DFT (r2SCAN) run on La3(SeO3)4F in No. 186 finished: conduction-band effective mass = 2.40 mₑ
r2SCAN+U run on KFe(HPO3)2 in No. 186 finished: conduction-band effective mass = 6.90 mₑ